First-principles data

| Formula | Space group | System | Theory | Remark | Result |
|---|---|---|---|---|---|
| MgCu$_2$O$_4$ | No. 227 | - | r2SCAN | - | ΔE$_{hull}$ 24 meV per atom; cohesion energy 4.25 eV per atom; calculated density 5.01 g/cc |
| Sn$_2$CuBa | No. 63 | - | r2SCAN | - | temperature coefficient of resistance (TCR) at room temperature 0.34 % per K; ρ(77 K) 6.8 μΩ·cm; ρ$_{wire}$ (8 nm, 300 K, best of three axes) 42 μΩ·cm; current-weighted carrier mean free path ℓ (300 K) 6.9 nm; Drude momentum relaxation time at room temperature 8.7 fs; electronic thermal conductivity κ$_e$ at room temperature estimated using the Wiedemann-Franz law 23 W/mK |
| Au$_2$Ba$_6$O | No. 14 | - | r2SCAN | - | EFG V$_{zz}$ (O) 1.17 ×10²¹ V/m²; electric field gradient asymmetry η at the oxygen nucleus 0.64; O quadrupolar coupling magnitude 0.727 MHz; frequency of the uppermost O NQR line 0.204 MHz |
| YBa | No. 194 | - | PBEsol | - | ΔE$_f$ 0.26 eV per atom |
| ordered InP$_{0.5}$As$_{0.5}$ | No. 156 | neutral V$_{\mathrm{As}}$ center (site 1 of 4), 48-atom cell, from the pure elements | PET-OMat-S (machine-learned potential) | - | E$_{form}$ 2.01 eV |
| Y$_3$Ca | No. 123 | - | r2SCAN | - | atomic volume 35.5 Å^3/atom |
| Ta$_5$ZrC$_5$ | No. 12 | - | r2SCAN | - | atomic volume 12.2 Å^3/atom |
| HgCdO2 | R-3m | Er on Hg's site | r2SCAN with HSE06 band edges | - | zero-phonon line for hole capture in charge state 0 1.09 eV; Franck-Condon shift d$_{FC}$ for capture of a hole by a center of charge 0 0.12 eV; average vibrational quantum for hole capture by a center of charge 0 47 meV; classical NMP hole-capture barrier (initial charge state 0) 1.97 eV; vertical emission energy for radiative hole capture by the 0 state 0.97 eV; photoluminescence linewidth at room temperature for recombination of a valence-band hole with the defect in charge state 0 0.21 eV |
| C14H7NaO8 | P-1 | - | r2SCAN+rVV10 | - | elastic constant C$_{24}$ 11.8 GPa; elastic constant C$_{25}$ -8.0 GPa; elastic constant C$_{26}$ -9.1 GPa; elastic constant C$_{34}$ 21.0 GPa; elastic constant C$_{35}$ -18.3 GPa; elastic constant C$_{36}$ -9.4 GPa |
| α-Fe$_2$O$_5$P | - | - | r2SCAN+U | - | maximum altermagnetic spin splitting 0.05 eV; average AM spin splitting 0.005 eV; stabilization energy of the best altermagnetic state over the best non-altermagnetic state 14.1 meV per magnetic atom |
| ordered Mg$_{0.6}$Hg$_{0.4}$Se | No. 119 | - | r2SCAN+rVV10 | without LO-TO splitting | highest-frequency Γ mode without LO–TO splitting 320 1/cm |
| InAuSm | No. 189 | - | r2SCAN | - | Sm 5d contribution to N(E$_F$) in states per eV per Sm atom 0.62; Au 5d contribution to N(E$_F$) in states per eV per Au atom 0.058; In 5s contribution to N(E$_F$) in states per eV per In atom 0.020; In 5p contribution to N(E$_F$) in states per eV per In atom 0.33 |